{"compound": "orthorhombic NiGd4Te2", "space_group": "Pnma, orthorhombic", "method": "r2SCAN meta-GGA", "volume of the conventional unit cell [Å³]": 768.0, "number of formula units Z": 4}
{"compound": "tetragonal Ru4NbWTi2", "space_group": "P4/mmm, tetragonal", "method": "rev-vdW-DF2", "unit-cell volume (8 atoms) [Å³]": 119.0}
{"compound": "rhombohedral Ga2Ti3N2", "space_group": "R-3m, rhombohedral", "method": "r2SCAN meta-GGA", "cell volume (hexagonal axes) [Å³]": 265.9, "number of atoms in the cell": 21}
{"compound": "monoclinic Sr5N2S2", "space_group": "C2/m, monoclinic", "method": "r2SCAN meta-GGA", "unit cell volume [Å³]": 453.3, "number of atoms in the cell": 18}
{"compound": "rhombohedral MoVB4", "space_group": "R3m, rhombohedral", "method": "DFT (PBE)", "volume of the unit cell (hexagonal axes) [Å³]": 157.9, "number of formula units Z": 3}
{"compound": "rhombohedral Sr3BaLiB3N6", "space_group": "R-3m, rhombohedral", "method": "PET-MAD-S 1.6 (machine-learned potential)", "volume of the conventional unit cell (hexagonal axes) [Å³]": 639.5, "number of formula units Z": 3}
{"compound": "LiFeF3", "space_group": "Cmc21", "method": "DFT-LDA", "volume of the unit cell (20 atoms) [Å³]": 195.0, "volume per atom [Å³]": 9.751}
{"compound": "tetragonal Tl5TmLi2", "space_group": "P4/mmm, tetragonal", "method": "r2SCAN meta-GGA", "volume of the unit cell (8 atoms) [Å³]": 187.4}
{"compound": "rock-salt NaF", "space_group": "Fm-3m", "method": "PW91", "unit cell volume (8 atoms) [Å³]": 103.3}
{"compound": "Mg3MnO4", "space_group": "I4/mmm", "method": "r2SCAN+U", "conventional cell volume [Å³]": 156.8, "number of atoms in the cell": 16}
{"compound": "orthorhombic WZrN", "space_group": "Imma, orthorhombic", "method": "PET-MAD-S 1.6 (machine-learned potential)", "unit cell volume (Z = 4) [Å³]": 162.3, "volume per atom [Å³]": 13.52}
{"compound": "hexagonal Al6CuCo", "space_group": "P-6m2, hexagonal", "method": "DFT-LDA", "cell volume [Å³]": 113.1, "number of formula units Z": 1}
{"compound": "hexagonal RuLiAs", "space_group": "P-62m, hexagonal", "method": "DFT-LDA", "unit cell volume (9 atoms) [Å³]": 123.8}
{"compound": "monoclinic Mo5Ta", "space_group": "P2/m, monoclinic", "method": "r2SCAN meta-GGA", "unit cell volume (6 atoms) [Å³]": 95.83}
{"compound": "trigonal Sn2BO3F", "space_group": "P321, trigonal", "method": "r2SCAN+rVV10", "volume of the unit cell (7 atoms) [Å³]": 94.64}
{"compound": "tetragonal AgInO", "space_group": "P4/mmm, tetragonal", "method": "DFT (PBE)", "unit cell volume (3 atoms) [Å³]": 54.43}
{"compound": "Ag2AlGaSe4", "space_group": "I-4", "method": "PET-MAD-S 1.6 (machine-learned potential)", "cell volume (16 atoms) [Å³]": 395.7}
{"compound": "LuCo4B", "space_group": "P6/mmm", "method": "MACE-MPA-0 (machine-learned potential)", "cell volume (12 atoms) [Å³]": 145.2, "volume per atom [Å³]": 12.10}
{"compound": "monoclinic LiCm(CN2)2", "space_group": "P21/m, monoclinic", "method": "r2SCAN meta-GGA", "volume of the unit cell (16 atoms) [Å³]": 192.0, "volume per atom [Å³]": 12.00}
{"compound": "tetragonal PtFeO4", "space_group": "I41md, tetragonal", "method": "r2SCAN+U", "unit cell volume (Z = 4) [Å³]": 256.8}
{"compound": "monoclinic Sn2Ge3", "space_group": "C2/m, monoclinic", "method": "GFN1-xTB (tight binding)", "conventional cell volume [Å³]": 542.8, "number of formula units Z": 4}
{"compound": "RuIr2VO8", "space_group": "Cmm2", "method": "PET-OMat-S (machine-learned potential)", "unit-cell volume [Å³]": 258.4, "number of formula units Z": 2}
{"compound": "In7AlAs8", "space_group": "F-43m", "method": "DFT-LDA", "unit cell volume (64 atoms) [Å³]": 1716}
{"compound": "rhombohedral Cu3C", "space_group": "R-3c, rhombohedral", "method": "r2SCAN meta-GGA", "unit cell volume (hexagonal axes, 24 atoms) [Å³]": 268.2, "volume per atom [Å³]": 11.18}